Computed values

## HgAgBrI (P3m1)
PBE+D3(BJ) results
volume of the unit cell (12 atoms): 354.2 Å³

## Ti2TaSiGe5 (C2)
PET-OMAD-S (machine-learned potential) results
conventional cell volume (18 atoms): 275.4 Å³

## Ti4PbC3 (R-3m)
r2SCAN results
volume of the conventional unit cell (hexagonal axes, 24 atoms): 307.7 Å³

## Ti4CrN5 (I4/mmm)
PBEsol results
unit cell volume: 183.0 Å³
number of atoms in the cell: 20
volume per atom: 9.149 Å³

## CaAg2VO4 (P-1)
r2SCAN+U results
cell volume: 1174 Å³
number of formula units Z: 10
volume per atom: 14.67 Å³

## PbSnSeTe (R3m)
PBE results
volume of the unit cell (hexagonal axes, Z = 3): 381.4 Å³
volume per atom: 31.79 Å³

## rosiaite-type MnSb2O6
r2SCAN+U results
unit cell volume (Z = 1): 110.0 Å³

## Ag4AuSn (C2)
HSE06 results
unit-cell volume: 222.0 Å³
number of atoms in the cell: 12

## Bi2LuAlO6 (P4/mmm)
PBE results
volume of the unit cell: 131.0 Å³
number of atoms in the cell: 10

## orthorhombic perovskite YGaO3
r2SCAN results
cell volume V (Z = 4): 219.8 Å³

## PtS2 (P-3m1)
rev-vdW-DF2 results
cell volume: 55.68 Å³
number of atoms in the cell: 3

## ZrTi2Pd3Zn6 (Imm2)
HISS results
unit cell volume: 361.9 Å³
number of atoms in the cell: 24